compound & symmetry & theory & remark & result \\
\hline
monoclinic K3BP2 & C2/c & r2SCAN+rVV10 & - & volume of the unit cell (Z = 4) 680.6 Å³; volume per atom 28.36 Å³ \\
rock-salt SnSe & Fm-3m & PW91 & - & volume of the unit cell (8 atoms) 227.8 Å³ \\
K2SiO3 & P21/c & r2SCANh & - & volume of the unit cell (72 atoms) 1196 Å³ \\
cubic TiMoZn4 & F-43m & rMS-RPBEl & - & volume of the unit cell (24 atoms) 338.3 Å³ \\
orthorhombic BaCu2GeSe2S2 & Ama2 & r2SCAN meta-GGA & - & volume of the unit cell 757.4 Å³; number of atoms in the cell 32 \\
tetragonal Hf4RhAu & P4/mmm & r2SCAN meta-GGA & - & volume of the unit cell 116.8 Å³; number of atoms in the cell 6 \\
Mg2VCl6 & C2/m & r2SCAN+U+rVV10 & - & volume of the unit cell 396.0 Å³; number of formula units Z 2 \\
akimotoite (MgSiO3) & R-3 & PET-OMat-S (machine-learned potential) & - & volume of the unit cell (hexagonal axes, 30 atoms) 272.1 Å³ \\
orthorhombic CsPbCl3 & Pnma & r2SCAN+rVV10 & - & volume of the unit cell (20 atoms) 691.2 Å³ \\
NaCaFe2Si4O12 & P1 & r2SCAN+U & - & volume of the unit cell (Z = 1) 220.2 Å³ \\
tetragonal Pb2SSe & P4/nmm & SevenNet-l3i5 (machine-learned potential) & - & volume of the unit cell 228.9 Å³; number of atoms in the cell 8 \\
rhombohedral In3B2P5 & R-3m & MACE-MPA-0 (machine-learned potential) & doubtful: it relaxed to a cell whose proportions differ from the given one's by over 8% & volume of the unit cell (hexagonal axes) 635.6 Å³; number of atoms in the cell 30; volume per atom 21.19 Å³ \\
monoclinic Ag2ZnCoS3 & Pm & r2SCAN+rVV10 & - & volume of the unit cell 1247 Å³; number of atoms in the cell 70 \\
SiB3 & Imma & HSE06 hybrid DFT & - & volume of the unit cell (Z = 16) 647.0 Å³ \\
cubic KNa2SbSe3 & P213 & r2SCAN+rVV10 & - & volume of the unit cell 774.8 Å³; number of atoms in the cell 28 \\
monoclinic C8H8Cl2CoN2S2 & C2/c & r2SCAN+rVV10 & - & volume of the unit cell (92 atoms) 1130 Å³; volume per atom 12.28 Å³ \\
tetragonal YAlN2 & P4/mmm & PET-MAD-S 1.6 (machine-learned potential) & - & volume of the unit cell (Z = 1) 48.21 Å³; volume per atom 12.05 Å³ \\
rhombohedral Y2Ti2Co15 & R-3m & r2SCAN meta-GGA & - & volume of the unit cell (hexagonal axes) 742.7 Å³; number of formula units Z 3 \\
rhombohedral Ba2SrAu & R3m & r2SCAN meta-GGA & - & volume of the unit cell (hexagonal axes, Z = 3) 617.9 Å³ \\
NbGeAs & P4/nmm & SevenNet-l3i5 (machine-learned potential) & - & volume of the unit cell 104.2 Å³; number of formula units Z 2; volume per atom 17.36 Å³ \\
BeCu3S4 & P-43m & r2SCAN+D3(BJ) & - & volume of the unit cell (Z = 1) 129.7 Å³; volume per atom 16.21 Å³ \\
orthorhombic WAlO4 & Cmmm & DFT (PBEsol) & - & volume of the unit cell (12 atoms) 119.3 Å³; volume per atom 9.942 Å³ \\
β-Ga2Se3 & Cc & DFT-LDA & - & volume of the unit cell (20 atoms) 470.4 Å³ \\
monoclinic Cu2GeS3 & Cc & DFT (PBEsol) & - & volume of the unit cell 430.6 Å³; number of atoms in the cell 24 \\